| compound | space group | theory | bulk modulus [GPa] |
|---|---|---|---|
| tetragonal ordered Na1.5Li0.5PdH6 | P-4m2 | r2SCAN+rVV10 | 27 |
| orthorhombic Pd3NiO6 | Cmmm | r2SCAN+U | 204 |